Calculated properties

At the PBEsol+DMFT level, orthorhombic TiNiSi shows an electronic heat capacity coefficient γ of 0.915 mJ/(mol K²).

At the PBEsol+DMFT level, B2 NiAl (Pm-3m) shows an electronic heat capacity coefficient γ of 1.990 mJ/(mol K²).